Formula  Space group  Theory  Remark  Result
RuPdIn2  P4/mmm  r²SCAN  -  energy above hull 68 meV/atom; cohesive energy 4.12 eV/atom; states at Fermi level 0.24 per eV per atom; unenhanced Sommerfeld coefficient 2.32 mJ/(mol K²); density 10.76 g/cm³
amorphous Si59Sr33Ca8 oxide  -  r2SCAN+rVV10  a learned potential made the glass  vibrational entropy at 300 K 2.20 k_B per atom; zero-point energy 86.2 meV/atom
Cr5Ir6Si  Immm  r²SCAN  -  energy above hull 0.0 meV/atom; cohesive energy 5.78 eV/atom; states at Fermi level 0.44 per eV per atom; unenhanced Sommerfeld coefficient 12.5 mJ/(mol K²); density 14.77 g/cm³; formation energy with spin-orbit coupling -0.367 eV/atom
Nb2Fe  I4/mcm  PBEsol+DMFT  -  electronic heat capacity coefficient γ 8.631 mJ/(mol K²)